First-principles data

OsSi2 (C2/m) by r²SCAN -> cell volume (Z = 4) 169.7 Å³
Ba4Sr5Au2 (No. 10) by r2SCAN+rVV10 -> cell volume 584.3 Å³, number of atoms in the cell 11
HfZr2AlN (Cmcm) by r²SCAN -> cell volume 344.4 Å³, number of atoms in the cell 20
PbPd2O6 (No. 162) by r2SCAN+rVV10 -> cell volume (9 atoms) 112.1 Å³, volume per atom 12.46 Å³
NaScZr2O6 (No. 25) by PBEsol -> cell volume (Z = 1) 138.0 Å³, volume per atom 13.80 Å³
SrCaMn2O6 (P4/mmm) by PBEsol (remark: not the ground state) -> cell volume 106.0 Å³, number of formula units Z 1
Ba2Ag2AsBi (No. 187) by PBEsol -> cell volume (6 atoms) 176.5 Å³
Nb2B3Sb (Imma) by r²SCAN -> cell volume (Z = 4) 330.0 Å³, volume per atom 13.75 Å³